Simulation summary

r2SCAN+rVV10 run on BaSrGeSe4 in P21/m finished: distance to the convex hull = 0.0 meV/atom, cohesive energy of the solid = 4.28 eV atom⁻¹, volumetric mass density = 4.93 g cm⁻³
r2SCAN+rVV10 run on Fr₈Br₄Cl₃ in #12 finished: distance to the convex hull = 67 meV/atom, volumetric mass density = 4.82 g cm⁻³, formation energy with SOC = -1.903 eV atom⁻¹
r²SCAN run on FrNa₂NbO₄ in #121 finished: distance to the convex hull = 58 meV/atom, volumetric mass density = 4.78 g cm⁻³, formation energy with SOC = -2.338 eV atom⁻¹
r2SCAN+U run on SrLaCoFeO₆ in #8 finished: distance to the convex hull = 2 meV/atom, volumetric mass density = 6.37 g cm⁻³
r²SCAN run on KZn₂(BO₃)Cl₂ in #155 finished: distance to the convex hull = 0.0 meV/atom, cohesive energy of the solid = 4.39 eV atom⁻¹, volumetric mass density = 2.67 g cm⁻³
r2SCAN+U+rVV10 run on NH4CrF4 in P42/mbc finished: distance to the convex hull = 0.0 meV/atom, volumetric mass density = 2.81 g cm⁻³
r2SCAN+rVV10 run on Ac₂GeCl₂ in #164 finished: distance to the convex hull = 0.0 meV/atom, cohesive energy of the solid = 4.89 eV atom⁻¹, volumetric mass density = 6.32 g cm⁻³, formation energy with SOC = -2.010 eV atom⁻¹
r2SCAN+U run on Tl2Co(H2P2O7)2·2H2O in P-1 finished: distance to the convex hull = 0.0 meV/atom, volumetric mass density = 3.83 g cm⁻³, formation energy with SOC = -1.762 eV atom⁻¹